crystal  symmetry  case  theory  remark  result
melt-quenched amorphous Y2O3  -  O-site N, mean across sites  r²SCAN  the same calculation in HSE06 failed its lab check; a learned potential made the glass  transition level ε(+/0) measured from the VBM 1.36 eV; transition level ε(0/−) measured from the VBM 1.40 eV; transition level ε(+/−) measured from the VBM 1.38 eV
Sr3SbI3  Pm-3m, no. 221  -  r2SCAN+rVV10 shifted to the HSE06 gap  -  direct absorption coefficient at 589 nm 5.2 per μm; maximum theoretical PV efficiency for a 0.5-micrometer-thick absorber (direct absorption only) 24.0 %